compound, symmetry, functional, unit cell volume [Å³], number of atoms in the cell
orthorhombic Fe3In2B2, Cmmm, MACE-MPA-0 (machine-learned potential), 170.5, 14